Simulation summary

At the vdW-DF2 level, C₅Si₃ (space group Pm) (remark: doubtful: it includes the strain energy of another functional's geometry) shows a ΔEf of 0.14 eV atom⁻¹.

According to r²SCAN + SOC, electrons in YAgMo2O8 (space group C2/m) has a thermopower at 300 K for a doping level of 1e+18 cm⁻³ of -652 μV/K, a thermopower at 300 K for a doping level of 1e+19 cm⁻³ of -454 μV/K, a thermopower at 300 K for a doping level of 1e+20 cm⁻³ of -266 μV/K and a thermopower at 300 K for a doping level of 1e+21 cm⁻³ of -105 μV/K.

At the r²SCAN level, BeTb₂Ge₂ (space group P4/mbm) shows a K0 of 86 GPa.

At the HSE06 level, TlCuSO₅H (space group P2₁/m) shows a computed smallest direct gap of 3.94 eV and a computed SOC-corrected band gap of 3.88 eV.

According to r²SCAN+D3(BJ), Pt₂NbS₅Se (space group P3m1) has a minimum optical phonon frequency ω_min at the Γ point (imaginary modes negative) of 27.59 cm-1.

At the r²SCAN level, Cu₄Mg₃P₄ (space group Immm) shows a Cu-3d N(EF) per eV per Cu atom of 0.11 and a P-3p N(EF) per eV per P atom of 0.36.

At the r²SCAN level, Sr2CaPd (space group Pnma) shows a shear modulus G of 10.9 GPa, an elastic modulus (E) of 28.1 GPa, a Poisson coefficient of 0.30, a volumetric mass density of 3.63 g/cm³, a hydrostatic bulk modulus of 22.4 GPa and an A^U of 0.93.

According to r²SCAN+rVV10, SnMgCu₂Te₄ (space group P-42m) has a K0 of 50 GPa.

According to r²SCAN+DMFT at 600 K, paramagnetic, Nb₄O₅ (space group I4/m) (double counting: following, bands: r2scan, kelvin: 600) has a DMFT gap in the paramagnetic phase of 0.0 eV, a m*/m_band (DMFT) of 1.14, a Sommerfeld coefficient γ per formula unit from DMFT of 7.9 mJ/(mol K²), a maximum persistent local moment μ_loc (one Cartesian component, paramagnetic DMFT) of 0.10 μ_B and a largest DMFT instantaneous on-site magnetic moment (z component) of 1.54 μ_B.

At the r²SCAN level, Ni₃MnSc₂ (space group P6₃/mmc) (remark: metallic, and in good metals electrons carry most of the heat) shows a Pugh's ductility index (B/G) of 2.01, a vl of 5.87 km s⁻¹, a shear sound velocity of 3.21 km s⁻¹, an average sound velocity of 3.58 km s⁻¹, a T_Debye of 440 K and a lower limit of lattice thermal conductivity of 1.2 W/m-K.

At the PBEsol level, AlCuTe₂ (space group I-42d) shows a computed band-gap energy of 1.14 eV. Experimentally, AlCuTe2 (I-42d) has a band gap of 2.06 eV.

According to HSE06, Ti5Te (space group Cmmm) has a minimum optical phonon frequency ω_min at the Γ point (imaginary modes negative) of 132.0 cm-1.